First-principles data

Compound & Symmetry & Case & experiment & Theory & Remark & Result \\
\hline
Os$_{6}$BSi$_{2}$ & P-62m & - & - & DFT-HSE06 & - & electronic density of states near the Fermi level (within about 0.2 eV) 0.478 states/eV per atom \\
Ca2MnSbO6 & P21/m & at 300 K & - & r2SCAN+U & - & force from third-order IFCs as % of that from second-order IFCs at classical thermal displacements 15; percent 4-phonon contribution to τ⁻¹ of heat-carrying phonons 13; percentage of κ$_{lat}$ carried by phonon coherences 12 \\
BaY$_{2}$Si$_{3}$O$_{10}$ & P2$_{1}$/m & p-type carriers & - & HSE06 with spin–orbit coupling & The holes are so heavy that they may hop rather than move in bands, which the calculation assumes & thermopower S with 1e+18 carriers/cm³ at 600 K 783 uV/K; thermopower S with 1e+19 carriers/cm³ at 600 K 585 uV/K; thermopower S with 1e+20 carriers/cm³ at 600 K 386 uV/K; thermopower S with 1e+21 carriers/cm³ at 600 K 189 uV/K \\
C$_{8}$H$_{8}$Cl$_{2}$CoN$_{4}$S$_{2}$ & C2/c & - & - & DFT-HSE06 & - & calculated E$_{g}$^dir 3.23 eV \\
ScZnGaIn & Pmmm & - & - & DFT-r2SCAN & - & heat of formation -0.43 eV per atom \\
GaAl$_{5}$As$_{6}$ & C222 & - & - & DFT-PBEsol & - & isotropic shear modulus μ (Hill approximation) 39.89 GPa; E$_{VRH}$ 101.0 GPa; ν$_{H}$ 0.266; theoretical Vickers hardness (H$_{v}$, empirical model) 6.023 GPa; v$_{L}$ (polycrystal) 5.621 km s⁻¹ \\
akimotoite (MgSiO3) & R-3 & Al on Si's site & - & r2SCAN with HSE06 band edges & further charges may be stable & unpaired electron number in the q = 0 state 1; unpaired electron number in the q = -1 state 0.00 \\
ZrPdCu$_{4}$ & F-43m & - & - & DFT-r2SCAN & - & unscreened free-carrier plasma energy ħω_p 2.98 eV; first (lowest) plasmon energy 9.53 eV; plasmonic FOM (−Re ε/Im ε) at 633 nm 0.00; opaque-surface solar absorptance α$_{sol}$ 41 %; visible light transmittance of a 10 nm film 20 %; avg. Im ε$_{inter}$ for λ from 800 to 2500 nm 42 \\
Ag2VO2(PO4) & C2/m & (201) surface, ending in 2 Ag over O, from the bulk band edges & - & DFT-HSE06 & - & conduction band minimum below the vacuum level 4.28 eV \\
YRuIr & Imma & - & - & DFT-r2SCAN & - & second-order elastic constant C$_{11}$ 273 GPa; second-order elastic constant C$_{12}$ 133 GPa; second-order elastic constant C$_{13}$ 189 GPa; second-order elastic constant C$_{22}$ 306 GPa; second-order elastic constant C$_{23}$ 137 GPa; second-order elastic constant C$_{33}$ 253 GPa \\
K2Sn3Br8 & C2/m & - & - & r2SCAN with spin–orbit coupling & - & E$_{g}$ (r2SCAN+SOC) 2.73 eV \\
SrFePtP2 & I-4m2 & - & - & DFT-PBEsol & - & lowest optical phonon frequency at Γ (imaginary shown as negative) 93.46 1/cm \\
Na2PbPuI8 & P2/m & - & - & r2SCAN+U & - & energy above hull (E$_{hull}$) 73 meV atom⁻¹; density 4.87 g/cm3 \\
Ca7Sn3O2 & Cmmm & - & - & DFT-r2SCAN & - & DOS(E$_{F}$) (with SOC) 0.34 per eV per atom \\
Ta$_{2}$NbRu$_{2}$Cu & P4mm & - & - & DFT-PBEsol & - & lowest optical phonon frequency at Γ (imaginary shown as negative) 76.93 1/cm \\
ScCoIn$_{2}$ & Cmcm & - & - & DFT-r2SCAN & - & electronic density of states at the Fermi level N(E$_{F}$) 0.34 per eV per atom \\
CuZnAuSiTe$_{4}$ & I-4 & - & - & HSE06+D3 & - & mean atomic volume 26.6 Å^3/atom \\
La$_{3}$Ni$_{8}$In & R3m & - & - & DFT-r2SCAN & - & interband contribution to ε$_{2}$ at 3 eV 17; interband contribution to ε$_{2}$ at 5 eV 9.7 \\
Sr$_{4}$Sc$_{4}$In$_{3}$Ga & I4mm & +2% uniaxial strain along [110], other dimensions held & - & optPBE-vdW & - & electronic density of states near the Fermi level (within about 0.4 eV) 0.811 states/eV per atom; energy relative to the unstrained structure 1.889 meV atom⁻¹; tension-positive uniaxial stress 1.168 GPa \\
33R-silicon carbide & R3m & +3% biaxial strain in the (0001) plane & unstrained SiC (3C, F-43m): smallest direct gap 6.0 eV (298 K) & DFT-PBEsol & - & calculated E$_{g}$^dir 2.918 eV \\
Ta$_{4}$Nb$_{4}$MnFe & Cmmm & +0.8% uniaxial strain along [010] & - & MACE-MPA-0 (machine-learned potential) & - & lowest optical phonon frequency at Γ (imaginary shown as negative) 68.78 1/cm \\
Sc$_{2}$TiSnN & P4/mmm & - & - & DFT-r2SCAN & - & interband contribution to ε$_{2}$ at 0.5 eV 54; interband contribution to ε$_{2}$ at 0.75 eV 33; interband contribution to ε$_{2}$ at 1 eV 25; interband contribution to ε$_{2}$ at 1.25 eV 23; interband contribution to ε$_{2}$ at 1.5 eV 19; interband contribution to ε$_{2}$ at 2 eV 13 \\
Y$_{3}$RhPt$_{2}$ZnSn$_{2}$ & Amm2 & - & - & DFT-r2SCAN & - & electric field gradient V$_{zz}$ at Sn -4.81 ×10²¹ V/m²; η of the EFG at Sn 0.54 \\
half-Heusler ZrCoAs & - & -1.2% biaxial strain in the (001) plane & - & DFT-PBEsol & - & mean atomic volume 15.8 Å^3/atom \\
BaYCuTe$_{3}$ & Cmcm & neutral vacancy on the Te sublattice, Te-rich & - & DFT-r2SCAN & - & formation energy 3.32 eV \\
DyCrO3 & Pnma & temperature: 300, grain: 50 & - & r2SCAN+U & without scattering by spins & maximum directional κ$_{L}$ at 300 K from the r2SCAN+U phonon Boltzmann transport equation 10.24 W/m-K; average κ$_{L}$ at 300 K without isotope scattering (r2SCAN+U, phonon BTE) 9.83 W/m-K; r2SCAN+U phonon thermal conductivity in the a direction at 300 K from Boltzmann transport theory 9.43 W/m-K; κ$_{lat}$,b (300 K, BTE, r²SCAN+U) 10.24 W/m-K; c-axis lattice thermal conductivity at 300 K from the Boltzmann transport equation with r2SCAN+U 9.64 W/m-K \\
ScZr$_{2}$Ru$_{3}$ & P-3m1 & - & - & DFT-r2SCAN & - & Sc 3d partial density of states at the Fermi level per eV per Sc atom 0.15; Zr 4d partial density of states at the Fermi level per eV per Zr atom 0.21; Ru 4d partial density of states at the Fermi level per eV per Ru atom 0.19 \\
Mn2CoIn & F-43m & - & - & SevenNet-l3i5 (machine-learned potential) & - & heat of formation 0.16 eV per atom \\
NiAs(10-10) on ScSb(100) & - & - & - & r2SCAN+rVV10 & - & work of separation per unit area 0.909 J/m²; shortest interfacial contact distance 2.67 Å; work function difference (NiAs minus ScSb) 0.791 eV \\
CoPd$_{2}$TlH & Pmmm & double counting: fixed, bands: r2scan, kelvin: 600 & - & r2SCAN+DMFT at 600 K with a fixed double counting, paramagnetic & - & gap in the paramagnetic DMFT spectral function 0.0 eV; largest long-time local moment (z component, paramagnetic DMFT) 1.32 μ_B; maximum root-mean-square z component of the instantaneous local moment in DMFT 1.72 μ_B \\
SnSbTeSe2 & P21/m & - & - & r2SCAN+rVV10 & - & electric field gradient V$_{zz}$ at Sn -4.40 ×10²¹ V/m²; η of the EFG at Sn 0.95; electric field gradient V$_{zz}$ at Sb 2.13 ×10²¹ V/m²; η of the EFG at Sb 0.16; Sb quadrupolar coupling constant C$_{Q}$ (absolute value) 27.9 MHz; frequency of the uppermost Sb NQR line 8.34 MHz \\
TlBaPaS$_{4}$ & I4mm & - & - & r2SCAN+rVV10 & - & calculated E$_{g}$^dir (with SOC) 1.51 eV \\